Calculated properties

r²SCAN+U gives Li2NiCr3O8 [#166] an E_hull of 59 meV/atom, a N(EF) of 0.06 per eV per atom, a bare linear specific-heat coefficient γb of 2.1 mJ/(mol K²) and a ρ_calc of 4.29 g/cm3. r²SCAN+rVV10 gives SnAsTe3 [R3m] an E_hull of 26 meV/atom, a cohesive energy of 2.90 eV atom⁻¹, a N(EF) of 0.47 per eV per atom, a bare linear specific-heat coefficient γb of 5.50 mJ/(mol K²), a ρ_calc of 6.41 g/cm3 and a formation energy E_f calculated with spin–orbit coupling (SOC) of -0.091 eV atom⁻¹. r²SCAN gives Mg2NiAu [#123] an E_hull of 78 meV/atom, a cohesive energy of 3.21 eV atom⁻¹, a N(EF) of 0.39 per eV per atom, a bare linear specific-heat coefficient γb of 3.64 mJ/(mol K²), a ρ_calc of 8.08 g/cm3 and a formation energy E_f calculated with spin–orbit coupling (SOC) of -0.338 eV atom⁻¹. r²SCAN gives Zr4Ag [#12] an E_hull of 73 meV/atom, a cohesive energy of 5.11 eV atom⁻¹, a N(EF) of 1.05 per eV per atom, a bare linear specific-heat coefficient γb of 12.40 mJ/(mol K²) and a ρ_calc of 7.14 g/cm3. r²SCAN gives HgCd5O6 [#12] an E_hull of 39 meV/atom, a cohesive energy of 2.99 eV atom⁻¹, a N(EF) of 0.05 per eV per atom, a bare linear specific-heat coefficient γb of 1.3 mJ/(mol K²), a ρ_calc of 8.97 g/cm3 and a formation energy E_f calculated with spin–orbit coupling (SOC) of -1.077 eV atom⁻¹. r²SCAN+rVV10 predicts that Ag3SbTe3 [R-3] has a heat capacity at 50 K and constant volume of 108.5 J/(mol K), a heat capacity at 100 K and constant volume of 151.9 J/(mol K), a heat capacity at 200 K and constant volume of 168.0 J/(mol K), a heat capacity at 298 K and constant volume of 171.5 J/(mol K), a heat capacity at 600 K and constant volume of 173.6 J/(mol K) and a heat capacity at 1000 K and constant volume of 174.3 J/(mol K). r²SCAN gives Hf4C2O [#12] an E_hull of 77 meV/atom, a cohesive energy of 7.62 eV atom⁻¹, a N(EF) of 0.34 per eV per atom, a bare linear specific-heat coefficient γb of 5.60 mJ/(mol K²), a ρ_calc of 12.89 g/cm3 and a formation energy E_f calculated with spin–orbit coupling (SOC) of -1.405 eV atom⁻¹. r²SCAN gives SrPdAl11 [#12] an E_hull of 53 meV/atom, a cohesive energy of 3.70 eV atom⁻¹, a N(EF) of 0.34 per eV per atom, a bare linear specific-heat coefficient γb of 10.5 mJ/(mol K²) and a ρ_calc of 3.55 g/cm3.